Calculated properties

V2MnRu [P4/mmm, No. 123] / r2SCAN / net magnetic moment per formula unit 0.23 μB
Sr2InMoO6 [P21/c] / r²SCAN+U / net magnetic moment 1.0 μB/formula unit
Na3CuOTe [I4mm] / r2SCAN / net moment 0.00 μB per formula unit
TaVO5 [Pnma, No. 62] / r2SCAN / magnetic moment per formula unit 0.00 μB